{"compound": "C15H12N4O4", "space_group": "P-1", "method": "r²SCAN+rVV10", "density-of-states mass of conduction electrons [m_e]": 7.2, "effective density of states at the conduction band edge at 300 K [cm⁻³]": 4.8e+20, "energy separation between the two lowest conduction bands [eV]": 0.03, "hole effective mass m_h* [m_e]": 28, "hole density-of-states effective mass [m_e]": 12, "N_V (300 K) [cm⁻³]": 1e+21}